First-principles data

| Compound | Space group | Case | Theory | Result |
|---|---|---|---|---|
| FeGaAl | I4mm, tetragonal | 8 GPa | PBEsol+DMFT | calculated electronic band gap 0.00 eV |
| PdGeO4 | C2/m | Pd vacancy, in equilibrium with the phases into which the crystal would decompose | r2SCAN+rVV10 with HSE06 band edges | E_form at the VBM (q = +2) 3.43 eV; E_form at the VBM (q = +1) 3.75 eV; E_form at the VBM (q = 0) 4.95 eV; E_form at the VBM (q = -1) 6.87 eV; E_form at the VBM (q = -2) 9.16 eV; E_form at the VBM (q = -3) 12.38 eV |